Simulation summary

[r2SCAN+rVV10] Au2MoCO6 (space group P-1): density = 7.18 g/cc, formation energy with respect to competing phases = 101 meV atom⁻¹, cohesive energy = 5.02 eV/atom
[r2SCAN+rVV10] amorphous Ge43Si20Se37 (remark: a learned potential made the glass): density = 4.28 g/cc
[r2SCAN meta-GGA] Sr2BeSi2O7 (space group C2/c): density = 3.93 g/cc, formation energy with respect to competing phases = 5 meV atom⁻¹, cohesive energy = 6.27 eV/atom
[r2SCAN meta-GGA] lacunar spinel GaMo4S8 (space group F-43m): density = 5.03 g/cc, formation energy with respect to competing phases = -10 meV atom⁻¹, cohesive energy = 4.69 eV/atom
[r2SCAN+rVV10] Ca2Sb (space group I4/mmm): density = 3.58 g/cc, formation energy with respect to competing phases = -3 meV atom⁻¹, cohesive energy = 3.47 eV/atom; vs lab value: Ca2Sb (I4mm): density 3.65 g/cm³ (single crystal)
[r2SCAN+rVV10] Sc2Al4C3O3 (space group P-6m2): density = 3.54 g/cc, formation energy with respect to competing phases = 40 meV atom⁻¹, cohesive energy = 6.38 eV/atom
[DFT (PBEsol)] CaPb3 (space group Pm-3m), biaxially strained by -3% in the (001) plane: density = 9.773 g/cc, average nearest-neighbor distance ⟨d_NN⟩ = 3.338 Å, shortest Pb nearest-neighbour distance = 3.338 Å, first-shell Pb bond distance (max.) = 3.455 Å, ε_⊥ (normal to the (001) plane) = 3.691 %
[r2SCAN+rVV10] amorphous Sb28Ge24Se25Te23 (remark: a learned potential made the glass): density = 5.418 g/cc, tensile modulus = 24.157 GPa, average coordination number = 2.887, mean bond distance = 2.688 Å, formation energy = -0.038 eV/atom